Simulation summary

SnS2 [Pna21] by LDA -> unit-cell volume (Z = 4) 302.6 Å³
CsKO2 [C2/c] by r2SCAN -> cell volume V 366.3 Å³, number of atoms in the cell 16
Li4O [R-3m] by r2SCAN -> conventional cell volume (hexagonal axes, 15 atoms) 180.0 Å³, volume per atom 12.00 Å³
In4GaP5 [I-4] by LDA -> cell volume 475.3 Å³, number of formula units Z 2
ZrSn3Se8 [P2/m] by rVV10 -> unit-cell volume (Z = 1) 324.1 Å³
LiCrVTe3 [R3c] by r2SCAN+rVV10 -> cell volume V (hexagonal axes, 36 atoms) 812.2 Å³
SiC [P42/mnm] by Tersoff (force field) -> volume of the unit cell 84.01 Å³, number of atoms in the cell 8, volume per atom 10.50 Å³
Li2ZnB2O5 [P21/c] by HSE06 -> cell volume 319.2 Å³, number of formula units Z 4
Mg2Zn2SeTe3 [Pmm2] by PBE -> unit cell volume 241.5 Å³, number of formula units Z 1, volume per atom 30.19 Å³
Sn3SSe2 [P-3m1] by PBEsol -> volume of the unit cell (Z = 1) 152.2 Å³
SrMoC [Pmmn] by r2SCAN -> cell volume 134.4 Å³, number of formula units Z 2
Y3AgIn5 [P-62m] by r2SCAN -> volume of the unit cell (Z = 1) 222.1 Å³
NaSi5 [P-421m] by PBEsol -> conventional cell volume (Z = 2) 214.0 Å³
Ta3Al5 [Pmmm] by r2SCAN -> cell volume 128.8 Å³, number of formula units Z 1
zinc-blende GaN [F-43m] by PBE -> unit cell volume 94.08 Å³, number of atoms in the cell 8
FeMnNi3 [Imm2] by r2SCAN (remark: doubtful: it relaxed to a cell whose proportions differ from the given one's by over 8%) -> unit cell volume 115.0 Å³, number of atoms in the cell 10, volume per atom 11.50 Å³